Calculated properties

compound; symmetry; functional; result
ZrNiP; P63/mmc; r2SCAN; bulk modulus B0 186 GPa
ScZr3C2; P2/m; r2SCAN; average volume per atom 17.4 Å3/atom